| Crystal | Space group | System | Functional | Remark | Result |
|---|---|---|---|---|---|
| monoclinic Ho3PrS6 | P2_1/m, #11 | Mg substituting for Pr (MgPr) | HSE06 hybrid DFT | 4f levels left out | transition level (+1/-1) above Ev 0.56 eV; transition level (+1/-1) below Ec 1.23 eV |
| cubic diamond (C) | - | Na interstitial (Na_i) | HSE06 hybrid DFT | further charges may be stable | donor level (+1/0) above Ev 3.91 eV; donor level (+1/0) below Ec 1.40 eV |
| rock-salt CaSe | Fm-3m | La on Ca's site | r2SCAN+rVV10 with HSE06 band edges | - | donor level (+1/0) above Ev 2.92 eV; donor level (+1/0) below Ec 0.05 eV |
| tetragonal Pr2O2Te | I4/mmm, #139 | F substituting for O (FO) | HSE06 hybrid DFT | 4f levels left out | donor level (+1/0) above Ev 2.29 eV; donor level (+1/0) below Ec 0.07 eV |
| monoclinic ordered Cd0.5Zn0.5Te | Cm, #8 | missing Cd atom (VCd), crystallographic site 2a located at 0.24, 0, 0.74 | HSE06 hybrid DFT | - | transition level (+2/0) above Ev 0.23 eV; transition level (+2/0) below Ec 1.60 eV; acceptor level (0/-1) above Ev 0.31 eV; acceptor level (0/-1) below Ec 1.52 eV; double acceptor level (-1/-2) above Ev 0.65 eV; double acceptor level (-1/-2) below Ec 1.18 eV |
| tetragonal TiSrO3 | P4mm, #99 | Al substituting for Ti (AlTi) | HSE06 hybrid DFT | By its imaginary polar vibration the perfect crystal would distort at 0 K, and these numbers are for the undistorted form | transition level (+1/-1) above Ev 0.54 eV; transition level (+1/-1) below Ec 2.82 eV |
| rhombohedral ordered Mg0.5Cd0.5O | R3m, #160 | Li substituting for Mg (LiMg) | r2SCAN with HSE06 band edges | further charges may be stable | acceptor level (0/-1) above Ev 0.78 eV; acceptor level (0/-1) below Ec 1.40 eV |
| MoSeS | P-3m1 | Re on Mo's site | r2SCAN+rVV10 with HSE06 band edges | - | donor level (+1/0) above Ev 0.87 eV; donor level (+1/0) below Ec 0.39 eV |